Sr3Pt8Bi (R3m) was studied in DFT (r2SCAN), where its heat of formation equals -0.74 eV per atom.
Within DFT (r2SCAN), Nb2Ge (P-62m) is found to have a heat of formation of -0.40 eV per atom.
NiPtF6 (R-3) was studied in DFT (PBEsol), where its heat of formation equals -1.48 eV per atom.
Na$_2$Li$_2$ZnTeO$_6$ (C2) was studied in DFT (r2SCAN), where its heat of formation equals -1.78 eV per atom.
Within r2SCAN+D3(BJ)-ATM, ScAl4P3Se3 (Pmm2) is found to have a heat of formation of -0.89 eV per atom.
Within DFT (r2SCAN), ZrTi$_2$Ag (P4/mmm) is found to have a heat of formation of 0.06 eV per atom.
Cu2FeV3(PO4)6 (P1) was studied in r2SCAN+U, where its heat of formation equals -2.25 eV per atom.
Within DFT (PBEsol), Y$_2$ZnIn (Fm$\bar{3}$m) is found to have a heat of formation of -0.47 eV per atom.
Ta6MoMn5 (Cmmm) was studied in DFT (r2SCAN), where its heat of formation equals -0.11 eV per atom.
Na$_3$PtAg$_2$Sn$_3$ (Pnma) was studied in DFT (r2SCAN), where its heat of formation equals -0.28 eV per atom.
Within DFT (r2SCAN), anti-ThCr2Si2-type Er$_2$BiO$_2$ is found to have a heat of formation of -3.00 eV per atom.
Sr$_3$VO$_5$ (P4/nmm) was studied in r2SCAN+U, where its heat of formation equals -3.00 eV per atom.
Na$_3$AgO$_2$ (Ibam) was studied in DFT (r2SCAN), where its heat of formation equals -1.16 eV per atom.
PtSnSe (P2$_1$3) was studied in DFT (r2SCAN), where its heat of formation equals -0.63 eV per atom.
Within PET-OMAD-S+D3(BJ) (machine-learned potential), NaTlCdS$_2$ (C2/m) is found to have a heat of formation of -0.72 eV per atom.
Within r2SCAN+rVV10, Hg3UF6 (P-31m) is found to have a heat of formation of -2.58 eV per atom.
Within DFT (PBEsol), MgRhPtAl (F$\bar{4}$3m) is found to have a heat of formation of -0.89 eV per atom.
Within DFT (r2SCAN), CuAs$_2$O$_6$ (C2/c) is found to have a heat of formation of -1.13 eV per atom.
tetragonal BaO2 (I4/mmm) was studied in MACE-MPA-0 (machine-learned potential), where its heat of formation equals -2.04 eV per atom. Measurements on it find a formation enthalpy of -630 kJ/mol (tetragonal, 298 K).
Dy$_3$CuSnS$_7$ (P6$_3$) was studied in DFT (r2SCAN), where its heat of formation equals -1.67 eV per atom.
Within DFT (r2SCAN), Y2ZnSi2 (C2/m) is found to have a heat of formation of -0.74 eV per atom.
SrCu2P4 (I4/mmm) was studied in DFT (LDA) (remark: doubtful: it includes the strain energy of another functional's geometry), where its heat of formation equals -0.42 eV per atom.
ordered Sn$_{0.25}$Si$_{0.75}$ (Cm) was studied in DFT (PBEsol), where its heat of formation equals 0.10 eV per atom.
Zr$_5$Al$_3$S (P6$_3$/mcm) was studied in DFT (r2SCAN), where its heat of formation equals -0.79 eV per atom.